First-principles data

PET-OMat-S (machine-learned potential) run on Ti4RuAu (space group P4/mmm) finished: cell volume = 97.80 Å³, number of formula units Z = 1, volume per atom = 16.30 Å³
r2SCAN meta-GGA run on Al₂NP (space group P4̄m2) finished: cell volume (Z = 2) = 117.3 Å³
OFR2 run on CdHg3STe3 (space group Amm2) finished: volume of the conventional unit cell = 514.8 Å³, number of formula units Z = 2
DFT (PBEsol) run on PdAuIn2 (space group P4/mmm) finished: unit-cell volume = 73.32 Å³, number of formula units Z = 1
DFT-LDA run on Sn2SSe (space group Pmn21) finished: conventional cell volume (8 atoms) = 196.1 Å³
r2SCAN+rVV10 run on GeSb₂S₄ (space group R3̄m) finished: unit cell volume (hexagonal axes, Z = 3) = 481.7 Å³
r2SCAN meta-GGA run on TiSi₃C₄ (space group P3m1) finished: volume of the conventional unit cell (Z = 1) = 88.02 Å³
DFT (PBE) run on In₂GaSb₃ (space group P3̄m1) finished: cell volume V (Z = 1) = 164.7 Å³